DFT results

| Crystal | Space group | Theory | Remark | Result |
|---|---|---|---|---|
| Mg2SbI | R-3m | r2SCAN+rVV10 | - | conventional cell volume (hexagonal axes) 715.2 Å³; number of atoms in the cell 24 |
| rhombohedral PtAu | R-3m, No. 166 | r2SCAN+rVV10 | - | conventional cell volume (hexagonal axes, Z = 3) 96.40 Å³; volume per atom 16.07 Å³ |
| orthorhombic RhF4 | Cmmm, No. 65 | r2SCAN+rVV10 | - | conventional cell volume (Z = 2) 122.8 Å³; volume per atom 12.28 Å³ |
| In2GaSb3 | P3m1 | MACE-MPA-0 (machine-learned potential) | - | conventional cell volume 408.1 Å³; number of atoms in the cell 12 |
| PdSb3 | Im-3 | r2SCAN+rVV10 | - | conventional cell volume 847.0 Å³; number of atoms in the cell 32 |
| tetragonal Ca2MgSi2Se7 | P-42_1m, No. 113 | GGA-PBEsol | - | conventional cell volume 638.6 Å³; number of formula units Z 2 |
| Pd2ZrGa | Fm-3m | AM05 | - | conventional cell volume (16 atoms) 257.8 Å³ |
| hexagonal ThAu2 | P6/mmm, No. 191 | r2SCAN meta-GGA | - | conventional cell volume (Z = 1) 68.22 Å³ |
| monoclinic K3Ag2AuAs2 | P2/c, No. 13 | HSE06 hybrid DFT | - | conventional cell volume (Z = 2) 454.3 Å³; volume per atom 28.39 Å³ |
| Sm4Mg3Al | R-3m | r2SCAN meta-GGA | - | conventional cell volume (hexagonal axes) 659.3 Å³; number of atoms in the cell 24 |
| ordered Hf0.5Zr0.5O2 | Pc, No. 7 | MACE-MPA-0 (machine-learned potential) | - | conventional cell volume 138.5 Å³; number of atoms in the cell 12; volume per atom 11.54 Å³ |
| tetragonal CaCo2Si2N | I4/mmm, No. 139 | r2SCAN meta-GGA | - | conventional cell volume 162.1 Å³; number of formula units Z 2 |
| orthorhombic Cr3B4 | Immm, No. 71 | r2SCANh | - | conventional cell volume (Z = 2) 117.2 Å³ |
| rhombohedral Sc4AuAg2Cd | R-3m, No. 166 | HSE06 hybrid DFT | - | conventional cell volume (hexagonal axes) 491.0 Å³; number of formula units Z 3 |
| Mg2Hg2STe3 | Pm | PET-OMat-S (machine-learned potential) | - | conventional cell volume 524.8 Å³; number of formula units Z 2 |
| tetragonal Ag3CoAl4 | P4/mmm, No. 123 | r2SCAN meta-GGA | - | conventional cell volume 120.2 Å³; number of formula units Z 1 |
| trigonal ZrTe2 | P-3m1, No. 164 | PBE+D3(BJ) | - | conventional cell volume (Z = 1) 85.11 Å³ |
| KNO3 phase IV | - | DFT-LDA | - | conventional cell volume (20 atoms) 276.2 Å³; volume per atom 13.81 Å³ |
| monoclinic K2CuMn2HS4 | C2/m, No. 12 | r2SCAN meta-GGA | - | conventional cell volume (Z = 2) 414.4 Å³; volume per atom 20.72 Å³ |
| Sc2NbSb | P4/mmm | r2SCAN meta-GGA | - | conventional cell volume 85.07 Å³; number of formula units Z 1 |
| hexagonal VFe6Ge6 | P6/mmm, No. 191 | GGA-PBE | - | conventional cell volume (Z = 1) 174.3 Å³ |
| cubic NbW3 | Pm-3m, No. 221 | PET-MAD-S 1.6 (machine-learned potential) | - | conventional cell volume 66.75 Å³; number of atoms in the cell 4 |
| orthorhombic LaPtSi | Fdd2, No. 43 | r2SCAN meta-GGA | - | conventional cell volume 533.6 Å³; number of atoms in the cell 24 |
| trigonal TiBr2 | P-3m1, No. 164 | AM05 | it relaxed far from the starting structure | conventional cell volume 106.6 Å³; number of atoms in the cell 3 |
| tetragonal CdHgZn2S4 | I-4, No. 82 | r2SCAN+D3(BJ) | - | conventional cell volume 352.5 Å³; number of formula units Z 2 |
| Cu2ZnSiS4 | Pc | r2SCAN meta-GGA | - | conventional cell volume (16 atoms) 287.0 Å³ |
| cubic Y3FeSb | Pm-3m, No. 221 | HSE06 hybrid DFT | - | conventional cell volume 130.4 Å³; number of formula units Z 1 |
| Hf4CoP | I422 | r2SCAN+SOC | - | conventional cell volume 211.0 Å³; number of atoms in the cell 12; volume per atom 17.58 Å³ |
| cubic VS | Fm-3m, No. 225 | SevenNet-0 (machine-learned potential) | not the ground state | conventional cell volume (Z = 4) 117.2 Å³; volume per atom 14.65 Å³ |
| orthorhombic Sr4Pd8BiSb3 | Fmm2, No. 42 | GGA-PBEsol | - | conventional cell volume 1485 Å³; number of formula units Z 4 |
| triclinic Y2PtP2S | P1, No. 1 | r2SCAN+rVV10 | - | conventional cell volume 1406 Å³; number of formula units Z 12 |
| ZnCo2O4 | Fd-3m | rev-vdW-DF2 | - | conventional cell volume 531.4 Å³; number of atoms in the cell 56 |